First-principles data

r2SCAN predicts that SiSnGe$_{2}$O$_{8}$ [Imm2, no. 44] has an electron band mass of 0.28 mₑ.
r2SCAN gives Na$_{2}$TmSbS$_{4}$ [P2/m, no. 10] an electron band mass of 0.42 mₑ.
mBEEF gives KNaS [P4/nmm, no. 129] an electron band mass of 0.37 mₑ.
HSE06 gives MnGe$_{4}$SSe$_{4}$ [R3m, no. 160] (remark: not the ground state) an electron band mass of 0.36 mₑ.